Al4CO4 (space group Cmc21), -1% uniaxial strain along [100] by v2-sregTM → absorption edge at α = 10 μm⁻¹ 5.219 eV, reflectance R at λ = 589 nm 9.255 %, index of refraction at 589 nm 1.875, k at 589 nm 0.000, index of refraction at 193 nm 2.457, k at 193 nm 0.764; vs experiment: unstrained Al4CO4 (orthorhombic): refractive index 2.01 (at 589 nm, greatest principal value)
cubic YSb (100)/chalcopyrite ZnSnSb2 (100) interface by r²SCAN+rVV10 (remark: this method failed a lab check: work of separation) → work per unit area to separate the interface into two free surfaces 0.471 J m⁻²
In8As7P (space group F-43m, cubic), point defect Mg_In, at (0.62, 0.62, 0.62) on a 16e lattice site by DD-RSH-CAM → ε(-/0) − E_v 0.03 eV, E_c − ε(-/0) 0.56 eV
RuRh7 (space group Fm-3m) by HSE06 → atomic volume 13.4 Å³ per atom
Pd5Pt2Cu5 (space group C2/m, monoclinic) by r²SCAN → Pd 4d PDOS at E_F (states/eV/Pd atom) 0.75, Pt 5d PDOS at E_F (states/eV/Pt atom) 1.29, Cu 3d PDOS at E_F (states/eV/Cu atom) 0.27
V5W2Al (space group I4/mmm, tetragonal) by r²SCAN → width of the energy range where the principal components of Re ε differ in sign 0.00 eV, mean imaginary part of the interband dielectric function from 800 to 2500 nm 51
Ca2AgAl6 (space group C2/m, monoclinic) by r²SCAN → (ρλ)_max (worst transport axis) 19.5 ×10⁻¹⁶ Ω m²
CuAuGa2Te4 (space group I-4, tetragonal) by r²SCAN+rVV10 shifted to the HSE06 gap → long-wavelength refractive index 3.39, clamped-ion dielectric permittivity ε(∞) 11.5, index of refraction at 589 nm 4.34, birefringence Δn at long wavelengths 0.005, Δn at 589 nm 0.146, threshold energy for direct absorption of 1 per micrometer 0.96 eV
Ga2Te5 (space group Cmc2_1, orthorhombic), point defect V_Te, Wyckoff 4a (0, 0.14, 0.57), at the chemical potential limit that most favors the defect by r²SCAN+rVV10 with HSE06 band edges (remark: further charges may be stable) → defect formation energy at the valence band maximum (q = +2) 1.17 eV, defect formation energy at the valence band maximum (q = 0) 1.14 eV, defect formation energy at the valence band maximum (q = -1) 2.26 eV, defect formation energy at the valence band maximum (q = -2) 3.20 eV
Rb2Ge3Br8 (space group C2/m, monoclinic) by r²SCAN + SOC → SOC-corrected r2SCAN band gap 2.90 eV
Tl3BiCl6 (space group P42/m), (001) surface, ending in 2 Cl over Tl3BiCl2 by r²SCAN+rVV10 → outward displacement of the outermost Cl atoms relative to the slab centre -0.15 angstrom
Ta4PdIr11 (space group Ama2, orthorhombic), distant dopant pair by r²SCAN+SOC → density of electronic states g(E) within roughly 0.4 eV on either side of the Fermi level 0.378 states/eV per atom
ZnSi2As2 (space group I4_1/amd, tetragonal) by r²SCAN+rVV10 → mass per unit volume 4.28 g/cm³, E_hull (compound itself excluded from the hull) 48 meV atom⁻¹, cohesive energy 3.65 eV per atom, total DOS at the Fermi energy 0.01 per eV per atom
SrAuP (space group P6_3/mmc, hexagonal), with the lattice vectors of SrAuAs by PET-OMat-S (machine-learned potential) → lowest optical-branch frequency at the BZ center (negative for an imaginary mode) 42.79 1/cm
molybdenite (MoS2) (space group P6_3/mmc, hexagonal), point defect F_S by r²SCAN+rVV10 with HSE06 band edges (remark: The perfect crystal gains by a distortion that a defect or a carrier set off in another calculation, so it is probably unstable at 0 K, and these numbers are for the undistorted form) → 0–0 transition energy for electron capture starting from charge state +1 0.73 eV, lattice reorganization energy λ (e⁻ capture, initial q = +1) 0.30 eV, average phonon energy ⟨ħω⟩ for electron trapping at a defect of charge +1 27 meV, lower bound on the Huang–Rhys factor S for electron capture in charge state +1 11.0, classical barrier for electron capture by multiphonon emission at a center of charge +1 0.16 eV, PL band maximum ħω_max for radiative capture of a CBM electron in charge state +1 0.43 eV
B2 NiAl (space group Pm-3m, cubic), dilute Hf dopant by r²SCAN (remark: it replaces Al; with a chemical potential of -1.14 eV for the replaced atom) → enthalpy of solution from the pure element -0.33 eV
TiGa2Al (space group I4/mmm, tetragonal) by r²SCAN → interband imaginary permittivity ε″ at 0.5 eV 18, interband imaginary permittivity ε″ at 0.75 eV 19, interband imaginary permittivity ε″ at 1 eV 13, interband imaginary permittivity ε″ at 1.25 eV 15, interband imaginary permittivity ε″ at 1.5 eV 20, interband imaginary permittivity ε″ at 2 eV 23
LaRh2SbP (space group P4/nmm, tetragonal) by r²SCAN → Drude plasma energy ħΩ_p 3.21 eV, square root of the mean-square Fermi velocity 4.24 ×10⁵ m/s, product of electrical resistivity ρ and carrier mean free path λ 21.7 ×10⁻¹⁶ Ω m², plasma frequency along the direction where it is lowest 2.02 eV, largest principal plasma frequency 3.67 eV, best-axis ρλ 17.1 ×10⁻¹⁶ Ω m²
SrLaZnRuO6 (space group Pc) by HSE06 → calculated minimum direct band gap 2.80 eV, mass per unit volume 6.58 g/cm³, E_hull (compound itself excluded from the hull) -5 meV atom⁻¹
tetragonal AlInAs2 (001) [zincblende (100)] covered by cubic InP (100), fit 4 by r²SCAN+rVV10 with dielectric-dependent hybrid r²SCAN band edges (remark: not checked against measurements) → ΔE_v (InP relative to AlInAs2) -0.20 eV, ΔE_c (InP relative to AlInAs2) -0.26 eV
C3H8S2 (space group P2_1/c, monoclinic) by r²SCAN+rVV10 → energy separation between the two highest valence bands 0.00 eV
HgAl2S4 (space group I-4, tetragonal) by r²SCAN → strongest IR peak position 417 1/cm, I_IR of the strongest band 1038 km/mol, summed IR intensity ΣI_IR 3113 km/mol, largest ω_LO among the polar modes 494 1/cm
Bi2O2ICl (space group Pmma) by r²SCAN+rVV10 → ΔE_f -1.29 eV per atom
Sm2Zr3Ge4 (space group P2_1/c, monoclinic) by r²SCAN (remark: 4f moments left out; the magnetic order is undecided) → total magnetic moment per atom 0.03 μ_B/atom
ScHfOs2 (space group Fm-3m, cubic) by r²SCAN → B_0 210 GPa
Ca3WO6 (space group R-3, rhombohedral), point defect V_O, at (0.03, 0.19, 0.4), Wyckoff 18f, defect E_form minimized over allowed chemical potentials by r²SCAN with HSE06 band edges (remark: further charges may be stable) → defect formation energy at the valence band maximum (q = +2) -4.88 eV, defect formation energy at the valence band maximum (q = +1) -1.52 eV, defect formation energy at the valence band maximum (q = 0) 2.59 eV
RbNa2LiI4 (space group Cmcm, orthorhombic) by r²SCAN+rVV10 → calculated minimum direct band gap 4.43 eV, calculated band gap including spin-orbit coupling 4.14 eV
SnC2O4 (space group C2/c, monoclinic), -1.5% biaxial strain in (001), no Poisson relaxation by rev-vdW-DF2 → calculated VBM–CBM gap 2.42 eV
SnGeTe2 (space group R3m, rhombohedral), point defect Sb_Sn, growth conditions most conducive to defect formation by r²SCAN+rVV10 with HSE06 band edges → energy of defect formation with the Fermi level at the gap centre 0.01 eV
Th2N2Te (space group I4/mmm, tetragonal) by r²SCAN → mean net atomic charge of Th from Bader analysis 2.37 e, mean net atomic charge of N from Bader analysis -1.73 e, mean net atomic charge of Te from Bader analysis -1.28 e
YPSe3S (space group P-1) by r²SCAN+rVV10 → Y 4d orbital occupancy per atom 1.7, P 3p orbital occupancy per atom 2.9, Se 4p orbital occupancy per atom 4.4, occupied Se 4p band centre relative to the VBM -2.03 eV, S 3p orbital occupancy per atom 4.6, occupied S 3p band centre relative to the VBM -2.80 eV
SrIr2GaSi (space group P4/nmm, tetragonal), (100)-oriented surface by r²SCAN → workfunction 3.74 eV